Simulation summary

formula, space group, system, method, result, measured
RhCuBe2, Fm-3m, -, DFT (r2SCAN), G 74.8 GPa; E 199 GPa, -
cotunnite HfO2, -, -, DFT (r2SCAN), high-frequency relative permittivity 5.32; min. optical phonon freq. (Γ point) 83 cm^-1; highest Γ-point phonon frequency including LO–TO splitting 706 cm^-1; mean wavenumber of the polar vibrational modes 210 cm^-1, HfO2 (phase not stated): electronic permittivity = 4 (from refractive index squared)
K4BeP2, R-3m, -, r2SCAN+rVV10, total magnetic moment per atom 0.0 μ_B/atom, -
AlSb, F-43m, -, DFT (LDA), Poisson's ratio from the Hill-averaged bulk and shear moduli 0.276; Vickers hardness H_V from an empirical formula 4.476 GPa; v_L (polycrystal) 4.723 km/s; polycrystalline transverse sound velocity 2.629 km/s; Debye temperature from elastic wave velocities 284.4 K, "Poisson's ratio = 0.33 (zincblende), microindentation hardness = 3.92 GPa (sphalerite, 50 g load), longitudinal speed of sound = 4.85 km/s (298 K), transverse speed of sound = 2.84 km/s, Debye temperature = 292 K (zincblende, 300 K)"
MoO3, P31m, -, r2SCAN+rVV10, crystal density 3.93 g/cm3; formation energy ΔE_cp relative to the most competing phases 28 meV atom⁻¹; cohesive energy of the solid 5.70 eV atom⁻¹, "MoO3 (Pnma): density = 4.7 g/cm³ (given as relative density); MoO3 (orthorhombic, Pnma): cohesive energy = 2136 kJ/mol (atomization energy at 0 K)"
Mg6PtAl2, P-62m, -, DFT (r2SCAN), total magnetic moment per atom 0.0 μ_B/atom, -
CsMgSb, P63/mmc, -, r2SCAN+rVV10, total magnetic moment per atom 0.0 μ_B/atom, -
Mn3C, I-42m, -, DFT (r2SCAN), mean atomic volume 10 Å3/atom, -
TbTl9, Cmmm, -, "PBEsol, harmonic", "minimum PBEsol ω_opt at Γ (< 0 if imaginary) 22 cm^-1; highest zone-centre vibrational frequency in PBEsol neglecting LO–TO splitting 96 cm^-1; lowest phonon frequency at cell-doubling q-points (PBEsol, negative if imaginary) 11 cm^-1; most negative imaginary-mode wavenumber calculated with the PBEsol functional (0 if none) 0 cm^-1; PBEsol highest phonon frequency ω_max 100 cm^-1; average phonon frequency (PBEsol) 55 cm^-1", -
ZnIn2Te2O10, P4_2/mnm, (110) surface, r2SCAN+rVV10, surface ionisation potential from a semi-local functional 8.68 eV; surface χ (semilocal DFT) 7.17 eV, -
delafossite CuInO2, -, under 1.5 GPa, DFT (LDA), lowest optical phonon frequency at Γ (imaginary shown as negative) 121.5 cm^-1, -
PbNb(BF4)F6, P1, -, hybrid DFT (HSE06), calculated minimum direct energy gap 6.29 eV, -
MoGaB, I4_1/amd, -, DFT (r2SCAN), total magnetic moment per atom 0.0 μ_B/atom, -
NaVCl2F4, C2/m, -, DFT (r2SCAN), calculated electronic band gap 1.7 eV, -
"germanium-doped AlSb containing 30 mol% GaSb, with a dopant concentration of 10^19.9 cm⁻³, after growth in 10^−3 bar of hydrogen at 575 °C and anion share 0 followed by annealing at 350 °C", -, -, VASP (PBEsol with hybrid band edges), log10 p (cm^-3) 19.38; acceptor ionization energy 0.0248 eV; compensating charge density (log10 of the value in cm⁻³) 19.44; supersaturation expressed as a chemical potential difference 0.0583 eV, -
CsPbScO4, P2_1/m, -, r2SCAN+rVV10, mean atomic volume 18 Å3/atom, -
In3GaP4, P-4m2, -, DFT (PBEsol), polycrystalline transverse sound velocity 2.774 km/s; Debye temperature from elastic wave velocities 319.1 K, -
LaLuN2, R-3m, -, DFT (r2SCAN), total magnetic moment per atom 0.0 μ_B/atom, -
ZnWN2, P6_3mc, -, hybrid DFT (HSE06), calculated minimum direct energy gap 1.98 eV; crystal density 11.03 g/cm3; formation energy ΔE_cp relative to the most competing phases 15 meV atom⁻¹, -
"ZnTe, doped with 10^20.3 cm⁻³ Li and 10^20.3 cm⁻³ S, grown at 1000 °C with anion share 1", -, -, our DFT code (r2SCAN), log10 p (cm^-3) 20.28; compensating charge density (log10 of the value in cm⁻³) 18.2; log10 of the solubility limit in cm⁻³ 20.78; supersaturation expressed as a chemical potential difference -0.169 eV, -
zinc-blende ZnO, -, under 2 GPa, DFT (PBEsol), directionally averaged lattice thermal conductivity κ_L at room temperature 50.56 W m⁻¹ K⁻¹; average κ_L at room temperature (isotopically pure) 57.17 W m⁻¹ K⁻¹, "ZnO (wurtzite, P63mc) at ambient pressure: thermal conductivity = 60 W/(m K) (300 K)"
LiLaSiO4, I-4, -, DFT (r2SCAN), crystal density 4.56 g/cm3; formation energy ΔE_cp relative to the most competing phases 40 meV atom⁻¹; cohesive energy of the solid 6.27 eV atom⁻¹, -
Nb5PtAuBe, Fmmm, -, DFT (PBE), crystal density 10.71 g/cm3; formation energy ΔE_cp relative to the most competing phases 90 meV atom⁻¹; cohesive energy of the solid 6.12 eV atom⁻¹; DOS at E_F 1.08 per eV per atom, -
Sc2Te3, Fddd, -, hybrid DFT (HSE06), formation energy per atom -1.4 eV atom⁻¹, -